Fe on Sc's site in SrCuScS3 (space group Cmcm) (in the growth that favours it most) was studied in r²SCAN with HSE06 band edges (remark: further charges may be stable), where its ΔH$_f$ (E$_F$ = E$_{VBM}$ + E$_g$/2) equals 0.89 eV.
$\mathrm{O_{As}}$ in Ga$_7$InAs$_8$ (space group F$\bar{4}$3m) (16e site, x = 0.13, y = 0.13, z = 0.13, in the growth limit that most favours the defect) was studied in r²SCAN with HSE06 band edges, where its ΔH$_f$ (E$_F$ = E$_{VBM}$ + E$_g$/2) equals 1.65 eV.